Calculated properties

Formula	Space group	Theory	Result
Mg4MnO5	#166	PBE	unit cell volume (hexagonal axes, 30 atoms) 297.5 Å³; volume per atom 9.915 Å³
Ti2V4C5	C2/m	r2SCAN	unit cell volume (66 atoms) 669.2 Å³
TlRuTeO6	P312	r2SCAN	unit cell volume 144.7 Å³; number of formula units Z 1
ScCuSn	#186	r2SCAN	unit cell volume (Z = 2) 114.4 Å³
V2Co	#140	HSEsol	unit cell volume (Z = 4) 142.4 Å³; volume per atom 11.87 Å³
Tl3ScSe3	#11	r2SCAN+rVV10	unit cell volume (Z = 2) 404.6 Å³
Ba(IO3)2·H2O	#15	MS2	unit cell volume 721.4 Å³; number of formula units Z 4; volume per atom 15.03 Å³
rock-salt ScBi	#225	r2SCAN	unit cell volume (Z = 4) 217.5 Å³; volume per atom 27.19 Å³